Electrons in Ag6SiO4(SeO4) (space group I41/amd) was studied in HSE06 + SOC, where its Seebeck coefficient at 900 K (doping 1e+18 per cm³) equals -443 μV/K, its Seebeck coefficient at 900 K (doping 1e+19 per cm³) equals -369 μV/K and its Seebeck coefficient at 900 K (doping 1e+20 per cm³) equals -185 μV/K.